We ran r²SCAN+rVV10 on F2NpO6P2 (C2/m) and found that its principal EFG component V_zz at the P site is 5.73 ×10²¹ V/m², its P quadrupolar asymmetry parameter η_Q is 0.00, its principal EFG component V_zz at the F site is 17.3 ×10²¹ V/m² and its F quadrupolar asymmetry parameter η_Q is 0.03. We ran DFT-r2SCAN on Ag2Fe2O5Se2Sr3 (I4/mmm) and found that its principal EFG component V_zz at the Ag site is -2.38 ×10²¹ V/m², its Ag quadrupolar asymmetry parameter η_Q is 0.00, its principal EFG component V_zz at the Fe site is 4.24 ×10²¹ V/m², its Fe quadrupolar asymmetry parameter η_Q is 0.00, its principal EFG component V_zz at the Se site is 17.6 ×10²¹ V/m² and its Se quadrupolar asymmetry parameter η_Q is 0.00. When Al3MgZn (P21/m) is calculated with DFT-r2SCAN, the principal EFG component V_zz at the Mg site is -0.42 ×10²¹ V/m², the Mg quadrupolar asymmetry parameter η_Q is 0.57, the absolute value of the nuclear quadrupole coupling constant of magnesium is 2.01 MHz, the highest-frequency Mg NQR line is 0.569 MHz, the principal EFG component V_zz at the Zn site is 3.50 ×10²¹ V/m² and the Zn quadrupolar asymmetry parameter η_Q is 0.87. We ran DFT-r2SCAN on Ag4Ga3InLa2 (P-4m2) and found that its principal EFG component V_zz at the La site is 5.31 ×10²¹ V/m², its La quadrupolar asymmetry parameter η_Q is 0.19, its absolute value of the nuclear quadrupole coupling constant of lanthanum is 26.5 MHz, its highest-frequency La NQR line is 5.65 MHz, its principal EFG component V_zz at the In site is -9.34 ×10²¹ V/m² and its In quadrupolar asymmetry parameter η_Q is 0.00. When CaIn4La2Sr (R-3m) is calculated with DFT-r2SCAN, the principal EFG component V_zz at the Sr site is -0.29 ×10²¹ V/m², the Sr quadrupolar asymmetry parameter η_Q is 0.00, the absolute value of the nuclear quadrupole coupling constant of strontium is 2.11 MHz, the highest-frequency Sr NQR line is 0.352 MHz, the principal EFG component V_zz at the Ca site is 0.09 ×10²¹ V/m² and the Ca quadrupolar asymmetry parameter η_Q is 0.00. When IRb3S (Pnma) is calculated with r²SCAN+rVV10, the principal EFG component V_zz at the S site is 1.17 ×10²¹ V/m², the S quadrupolar asymmetry parameter η_Q is 0.18, the absolute value of the nuclear quadrupole coupling constant of sulfur is 1.97 MHz, the highest-frequency S NQR line is 0.989 MHz, the principal EFG component V_zz at the I site is 3.36 ×10²¹ V/m² and the I quadrupolar asymmetry parameter η_Q is 0.92. We ran r²SCAN+rVV10 on HgC4N2H4Br2 (C2/m) and found that its principal EFG component V_zz at the H site is 2.66 ×10²¹ V/m², its H quadrupolar asymmetry parameter η_Q is 0.07, its absolute value of the nuclear quadrupole coupling constant of hydrogen is 0.184 MHz, its highest-frequency H NQR line is 0.141 MHz, its principal EFG component V_zz at the Br site is -19.3 ×10²¹ V/m² and its Br quadrupolar asymmetry parameter η_Q is 0.24. We ran r²SCAN+rVV10 on Cs2GeI2Br4 (I4/mmm) and found that its principal EFG component V_zz at the Br site is 42.0 ×10²¹ V/m², its Br quadrupolar asymmetry parameter η_Q is 0.06, its absolute value of the nuclear quadrupole coupling constant of bromine is 314 MHz and its highest-frequency Br NQR line is 157 MHz. We ran DFT-r2SCAN on Mg6Sn2Si (Immm) and found that its principal EFG component V_zz at the Sn site is -1.91 ×10²¹ V/m², its Sn quadrupolar asymmetry parameter η_Q is 0.12, its principal EFG component V_zz at the Si site is 0.91 ×10²¹ V/m² and its Si quadrupolar asymmetry parameter η_Q is 0.14. We ran r²SCAN+rVV10 on I2NpS2 (C2/m) and found that its principal EFG component V_zz at the I site is -15.1 ×10²¹ V/m², its I quadrupolar asymmetry parameter η_Q is 0.61, its absolute value of the nuclear quadrupole coupling constant of iodine is 250 MHz and its highest-frequency I NQR line is 70.7 MHz. When NpIBr3 (Pmma) is calculated with r²SCAN+rVV10, the principal EFG component V_zz at the I site is 20.5 ×10²¹ V/m², the I quadrupolar asymmetry parameter η_Q is 0.13, the absolute value of the nuclear quadrupole coupling constant of iodine is 342 MHz and the highest-frequency I NQR line is 102 MHz. When Ba2LaNb5O15 (P4/mbm) is calculated with DFT-r2SCAN, the principal EFG component V_zz at the Ba site is 11.4 ×10²¹ V/m², the Ba quadrupolar asymmetry parameter η_Q is 0.34, the absolute value of the nuclear quadrupole coupling constant of barium is 65.3 MHz, the highest-frequency Ba NQR line is 33.3 MHz, the principal EFG component V_zz at the La site is -1.86 ×10²¹ V/m² and the La quadrupolar asymmetry parameter η_Q is 0.00. When ordered SrGa0.5Al0.5 (P21/m) is calculated with DFT-r2SCAN, the principal EFG component V_zz at the Ga site is -4.87 ×10²¹ V/m², the Ga quadrupolar asymmetry parameter η_Q is 0.07, the absolute value of the nuclear quadrupole coupling constant of gallium is 20.1 MHz, the highest-frequency Ga NQR line is 10.1 MHz, the principal EFG component V_zz at the Al site is -1.21 ×10²¹ V/m² and the Al quadrupolar asymmetry parameter η_Q is 0.05. We ran r²SCAN+rVV10 on BiSb3Se6 (P21/m) and found that its principal EFG component V_zz at the Bi site is 12.7 ×10²¹ V/m², its Bi quadrupolar asymmetry parameter η_Q is 0.66, its absolute value of the nuclear quadrupole coupling constant of bismuth is 129 MHz and its highest-frequency Bi NQR line is 20.8 MHz. When Au2PdSr6 (Pnnm) is calculated with DFT-r2SCAN, the principal EFG component V_zz at the Pd site is -1.23 ×10²¹ V/m², the Pd quadrupolar asymmetry parameter η_Q is 0.23, the absolute value of the nuclear quadrupole coupling constant of palladium is 19.6 MHz and the highest-frequency Pd NQR line is 5.82 MHz. We ran r²SCAN+U on AgBr6NaPu (P-31c) and found that its principal EFG component V_zz at the Br site is 15.4 ×10²¹ V/m², its Br quadrupolar asymmetry parameter η_Q is 0.73, its absolute value of the nuclear quadrupole coupling constant of bromine is 115 MHz and its highest-frequency Br NQR line is 62.4 MHz.